Q: What does DFT (r2SCAN) give for Ca2Au7Ga2 (C2/m)?
A: The energy above hull is 75 meV/atom, the cohesive energy is 3.56 eV/atom, the states at Fermi level is 0.34 per eV per atom, the unenhanced Sommerfeld coefficient is 8.8 mJ/(mol K²), the density is 11.72 g/cm³ and the formation energy with spin-orbit coupling is -0.496 eV/atom.

Task: estimate the ab initio molecular dynamics (r2SCAN, at a learned potential's melting point) result for CaNiGe3 (I4mm).
Answer: heat of fusion by ab initio dynamics 108.0 kJ/mol, change of volume on melting 10.4 %, volume of the crystal at the calculated melting point, by ab initio dynamics 19.14 Å³ per atom, density of the melt at the calculated melting point, by ab initio dynamics 4.98 g/cm³, mean diffusion coefficient of the melt's atoms at the calculated melting point, by ab initio dynamics 1.5 10⁻⁵ cm²/s and density of states at the Fermi level of the melt at the calculated melting point, by ab initio dynamics 0.46 per eV and atom

Q: What does DFT (r2SCAN) give for Sm2TiO5 (Pnma)?
A: The vibrational entropy (50 K) is 10.4 J/(mol K), the vibrational entropy (100 K) is 40.0 J/(mol K), the vibrational entropy (200 K) is 105.6 J/(mol K), the vibrational entropy (298 K) is 162.4 J/(mol K), the vibrational entropy (600 K) is 283.2 J/(mol K) and the vibrational entropy (1000 K) is 380.8 J/(mol K).

Task: estimate the DFT (r2SCAN) result for Ca2Pd2Ag (Immm).
Answer: energy above hull 0.0 meV/atom, cohesive energy 3.66 eV/atom, states at Fermi level 0.30 per eV per atom, unenhanced Sommerfeld coefficient 3.55 mJ/(mol K²) and density 6.11 g/cm³

Task: estimate the PBEsol+DMFT result for NiPdSn8 (C222).
Answer: electronic heat capacity coefficient γ 7.51 mJ/(mol K²)

Task: estimate the DFT (r2SCAN) result for Hf2CrNi (P4/mmm).
Answer: energy above hull 120 meV/atom, cohesive energy 5.35 eV/atom, states at Fermi level 0.83 per eV per atom, unenhanced Sommerfeld coefficient 7.80 mJ/(mol K²), density 11.85 g/cm³ and formation energy with spin-orbit coupling -0.141 eV/atom

Q: What does r2SCAN+U give for SrCo2(PO4)2 (P-1)?
A: The isochoric heat capacity (50 K) is 46 J/(mol K), the isochoric heat capacity (100 K) is 104 J/(mol K), the isochoric heat capacity (200 K) is 177 J/(mol K), the isochoric heat capacity (298 K) is 221 J/(mol K), the isochoric heat capacity (600 K) is 285 J/(mol K) and the isochoric heat capacity (1000 K) is 308 J/(mol K).

Task: estimate the DFT (r2SCAN) result for MgCu6Al2 (C2/c).
Answer: energy above hull 76 meV/atom, cohesive energy 3.72 eV/atom, states at Fermi level 0.25 per eV per atom, unenhanced Sommerfeld coefficient 5.40 mJ/(mol K²) and density 6.60 g/cm³

Task: estimate the r2SCAN+U result for RbMn3(CO3)4 (R32).
Answer: energy above hull 37 meV/atom, states at Fermi level 0.23 per eV per atom, unenhanced Sommerfeld coefficient 10.8 mJ/(mol K²) and density 3.54 g/cm³

Task: estimate the DFT (r2SCAN) result for Ba3AgAl4 (Pmmn).
Answer: energy above hull 46 meV/atom, cohesive energy 3.17 eV/atom, states at Fermi level 0.35 per eV per atom, unenhanced Sommerfeld coefficient 6.56 mJ/(mol K²) and density 4.07 g/cm³

Q: What does DFT (r2SCAN) give for UFe3B2 (P6/mmm)?
A: The vibrational entropy (50 K) is 12.0 J/(mol K), the vibrational entropy (100 K) is 40.8 J/(mol K), the vibrational entropy (200 K) is 96.6 J/(mol K), the vibrational entropy (298 K) is 141.0 J/(mol K), the vibrational entropy (600 K) is 234.6 J/(mol K) and the vibrational entropy (1000 K) is 307.8 J/(mol K).

Experimentally, Cu0.5Ti0.5 (alloy, amorphous) has a Sommerfeld coefficient of 4.24 mJ/(mol K²) (melt-spun ribbon, pulse calorimetry).
Task: estimate the PBEsol+DMFT result for gamma-TiCu (P4/nmm).
Answer: electronic heat capacity coefficient γ 3.390 mJ/(mol K²)

Task: estimate the PBEsol+DMFT result for NbVS5 (P4/nmm).
Answer: electronic heat capacity coefficient γ 4.305 mJ/(mol K²)

Task: estimate the DFT (r2SCAN) result for Ni5Pt3 (P4/mmm).
Answer: energy above hull 37 meV/atom, cohesive energy 5.11 eV/atom, states at Fermi level 1.10 per eV per atom, unenhanced Sommerfeld coefficient 20.64 mJ/(mol K²), density 14.59 g/cm³ and formation energy with spin-orbit coupling -0.068 eV/atom

Q: What does PBEsol+DMFT give for W3Ir2Ni (P4/mmm)?
A: The electronic heat capacity coefficient γ is 10.980 mJ/(mol K²).

Task: estimate the r2SCAN+DMFT at 600 K with a fixed double counting result for Hf2Ni (I4/mcm).
Answer: magnetic ions' share of the states at the poorer edge of the gap by DMFT, taken as 0 if there is no gap or a wide band sets it 0.00 % and electronic heat capacity coefficient by DMFT 4.5 mJ/(mol K²)

Task: estimate the DFT (r2SCAN) result for Y4ScS7 (Cm).
Answer: energy above hull 9 meV/atom, cohesive energy 5.79 eV/atom, states at Fermi level 0.12 per eV per atom, unenhanced Sommerfeld coefficient 3.4 mJ/(mol K²) and density 3.92 g/cm³

Q: What does r2SCAN+rVV10 give for Na3Sc3CrTe8 (R-3m)?
A: The energy above hull is 44 meV/atom, the cohesive energy is 3.81 eV/atom, the states at Fermi level is 0.16 per eV per atom, the unenhanced Sommerfeld coefficient is 5.9 mJ/(mol K²), the density is 4.83 g/cm³ and the formation energy with spin-orbit coupling is -1.159 eV/atom.

Task: estimate the DFT (r2SCAN) result for TiAgIn2 (P4/mmm).
Answer: energy above hull 33 meV/atom, cohesive energy 3.25 eV/atom, states at Fermi level 0.33 per eV per atom, unenhanced Sommerfeld coefficient 3.12 mJ/(mol K²) and density 8.22 g/cm³

Q: What does DFT (r2SCAN) give for HfPdCuAl (F-43m)?
A: The energy above hull is 15 meV/atom, the cohesive energy is 5.09 eV/atom, the states at Fermi level is 0.36 per eV per atom, the unenhanced Sommerfeld coefficient is 3.40 mJ/(mol K²), the density is 10.04 g/cm³ and the formation energy with spin-orbit coupling is -0.600 eV/atom.

Task: estimate the PBEsol+DMFT result for NiSnSb2 (P3m1).
Answer: electronic heat capacity coefficient γ 6.604 mJ/(mol K²)

Task: estimate the r2SCAN, harmonic result for CaGa2Sb2O7 (R32).
Answer: zero-point energy by r2SCAN 62.4 meV per atom and vibrational entropy at 298 K by r2SCAN 284 J/(mol K)

Q: What does PBEsol+DMFT give for NbW2AgAl5 (C2) (under biaxial strain of -1% in the (100) plane)?
A: The electronic heat capacity coefficient γ is 15.291 mJ/(mol K²).

Task: estimate the DFT (r2SCAN) result for LiRhS4 (P2_1/c).
Answer: vibrational entropy (50 K) 5.4 J/(mol K), vibrational entropy (100 K) 27.6 J/(mol K), vibrational entropy (200 K) 84.0 J/(mol K), vibrational entropy (298 K) 131.4 J/(mol K), vibrational entropy (600 K) 226.8 J/(mol K) and vibrational entropy (1000 K) 301.2 J/(mol K)